| compound | symmetry | method | log-log slope of magnetic moment versus volume | bulk modulus B [GPa] |
|---|---|---|---|---|
| EuPt2Si2 | P4/nmm | DFT-r2SCAN | 0.03 | 139 |